Compound & Space group & Theory & Result \\
\hline
K₂HfSe₃ & Cmcm, no. 63 & DFT (PBE) & volume of the conventional unit cell 796.8 Å³; number of atoms in the cell 24; volume per atom 33.20 Å³ \\
Mg₂CdZn₂O₅ & R3m, no. 160 & DFT (PBEsol) & volume of the conventional unit cell (hexagonal axes) 378.2 Å³; number of formula units Z 3; volume per atom 12.61 Å³ \\
PdIn & P6/mmm, no. 191 & DFT (PBEsol) & volume of the conventional unit cell (Z = 3) 119.5 Å³ \\
Ga4Al3P2As5 & Imm2 & GFN1-xTB (tight binding) & volume of the conventional unit cell (28 atoms) 632.0 Å³ \\
CaTiCl₅ & C2/c, no. 15 & DFT (PBEsol) & volume of the conventional unit cell 719.9 Å³; number of atoms in the cell 28; volume per atom 25.71 Å³ \\
CaFe₂Al₂B & P4/mmm, no. 123 & r2SCAN meta-GGA & volume of the conventional unit cell 90.66 Å³; number of atoms in the cell 6 \\
K₂Tm(CO₃)(PO₄) & P2₁/m, no. 11 & r2SCAN meta-GGA & volume of the conventional unit cell (24 atoms) 393.4 Å³ \\
cubic PbTiO3 & Pm-3m & r2SCAN+SOC & volume of the conventional unit cell (5 atoms) 60.60 Å³ \\
Hf₂Tl₂N & P3̄m1, no. 164 & r2SCAN meta-GGA & volume of the conventional unit cell (Z = 1) 95.35 Å³; volume per atom 19.07 Å³ \\
ZnBi & Pbca, no. 61 & DFT-LDA & volume of the conventional unit cell (Z = 8) 408.6 Å³ \\
Rb₂Ge₃Te₅ & C2/m, no. 12 & DFT (PBEsol) & volume of the conventional unit cell 700.7 Å³; number of atoms in the cell 20 \\
WMoN & Imma, no. 74 & PET-OMat-S (machine-learned potential) & volume of the conventional unit cell 147.5 Å³; number of atoms in the cell 12 \\
SrRu₂O₆ & P3̄1m, no. 162 & DFT-LDA & volume of the conventional unit cell 117.0 Å³; number of atoms in the cell 9 \\
PtCu₂Al₃ & Fmm2, no. 42 & r2SCAN meta-GGA & volume of the conventional unit cell 337.1 Å³; number of formula units Z 4 \\
Fe₃Co₃Al₄Si₂ & Imm2, no. 44 & DFT (PBEsol) & volume of the conventional unit cell (24 atoms) 260.2 Å³; volume per atom 10.84 Å³ \\
TaAl & P4/mmm, no. 123 & PET-MAD-S 1.6 (machine-learned potential) & volume of the conventional unit cell (Z = 1) 32.93 Å³ \\